Calculated properties

We ran PBEsol+D3 on BeZnSeTe (R3m) (+4.5% uniaxial strain along [1-100]) and found that its computed smallest valence-to-conduction band gap at the same k-point is 1.059 eV.